orthorhombic Sc5SbSe4 (#71) by r2SCAN -> Fermi-level density of states 0.57 per eV per atom
La3SnO (P-1) by r²SCAN+rVV10 -> calculated band-gap energy 0.00 eV
chlorate of potash phase II (#160) by r2SCAN -> Cl quadrupolar coupling magnitude 57.8 MHz, maximum chlorine nuclear quadrupole resonance (NQR) frequency 28.9 MHz, O-site Vzz 18.7 ×10²¹ V/m², asymmetry parameter of the electric field gradient at O 0.09, O quadrupolar coupling magnitude 11.6 MHz, maximum oxygen nuclear quadrupole resonance (NQR) frequency 3.46 MHz
tetragonal calcium cobalt gold nitride Ca2CoAuN (#123) by r2SCAN -> Re(ε) at 633 nm -0.13, optical dielectric constant (imaginary part, 633 nm) 13
PbSbTeSeI (Pnma), (201) surface by r²SCAN+rVV10 -> surface energy σ 0.23 J m⁻²
Mo (Im-3m), at 600 K by r2SCAN -> median MFP of heat-carrying phonons 53 nm, median speed of heat-carrying phonons 3.0 km/s, median heat-carrier lifetime 13 ps
PtCoO2(0001)/Zr(0001) junction by r²SCAN+rVV10 -> ideal work of separation 7.15 J m⁻², shortest interatomic distance across the interface 2.50 Å, work function difference (PtCoO2 minus Zr) 0.926 eV
triclinic thallium silver fluoride Tl2Ag5F12 (#2) by r2SCAN -> conduction-band effective mass 0.60 m_e
monoclinic strontium mercury phosphide Sr3Hg2P4 (#12) by r²SCAN+rVV10 -> calculated Eg^SOC 0.00 eV
tetragonal Cr-Al compound Cr4Al3 (#139) by r2SCAN -> volume dependence of the magnetic moment, ∂ln m/∂ln V 2.01, bulk modulus (K) 109 GPa
monoclinic Sn(SH)I (#12) by r²SCAN+rVV10 -> S-site Vzz 11.0 ×10²¹ V/m², asymmetry parameter of the electric field gradient at S 0.46, S quadrupolar coupling magnitude 18.5 MHz, maximum sulfur nuclear quadrupole resonance (NQR) frequency 9.59 MHz, I-site Vzz 30.0 ×10²¹ V/m², asymmetry parameter of the electric field gradient at I 0.34
orthorhombic sodium magnesium scandium fluoride Na2MgScF7 (#74) by r2SCAN -> Mg-site Vzz -1.54 ×10²¹ V/m², asymmetry parameter of the electric field gradient at Mg 0.18, Mg quadrupolar coupling magnitude 7.42 MHz, maximum magnesium nuclear quadrupole resonance (NQR) frequency 2.21 MHz, Sc-site Vzz 3.44 ×10²¹ V/m², asymmetry parameter of the electric field gradient at Sc 0.41